DFT results

Task: estimate the DFT-r2SCAN result for RhIr5Al6 (Cmmm, #65).
Answer: average Bader volume per Rh atom 19.8 Å³, average Bader volume per Ir atom 23.1 Å³ and average Bader volume per Al atom 4.2 Å³

Q: What does DFT-r2SCAN give for Ag2Zn8Ga (C2/m, #12)?
A: The average Bader volume per Ag atom is 17.8 Å³, the average Bader volume per Zn atom is 14.2 Å³ and the average Bader volume per Ga atom is 16.7 Å³.

Task: estimate the r²SCAN+rVV10 result for C18S2F10 (P-1, #2).
Answer: average Bader volume per C atom 8.6 Å³, average Bader volume per S atom 21.7 Å³ and average Bader volume per F atom 15.2 Å³

Task: estimate the r²SCAN+rVV10 result for LaAt2Br (Cmcm).
Answer: average Bader volume per La atom 22.8 Å³, average Bader volume per At atom 48.1 Å³ and average Bader volume per Br atom 38.2 Å³

Q: What does r²SCAN+rVV10 give for CdZnAsBr (R3m, #160)?
A: The average Bader volume per Cd atom is 23.1 Å³, the average Bader volume per Zn atom is 17.6 Å³, the average Bader volume per As atom is 31.3 Å³ and the average Bader volume per Br atom is 35.9 Å³.

Q: What does DFT-r2SCAN give for Ca3PtCu3 (C2/m, #12)?
A: The average Bader volume per Ca atom is 15.1 Å³, the average Bader volume per Pt atom is 29.2 Å³ and the average Bader volume per Cu atom is 25.6 Å³.

Q: What does r²SCAN+U give for KTl2PuCl6 (P2_1/c, #14)?
A: The average Bader volume per K atom is 21.5 Å³, the average Bader volume per Tl atom is 33.4 Å³, the average Bader volume per Pu atom is 20.4 Å³ and the average Bader volume per Cl atom is 35.3 Å³.

Q: What does DFT-r2SCAN give for Cu2ZnSbS4 (I-42m, #121)?
A: The average Bader volume per Cu atom is 13.9 Å³, the average Bader volume per Zn atom is 13.3 Å³, the average Bader volume per Sb atom is 23.1 Å³ and the average Bader volume per S atom is 24.8 Å³.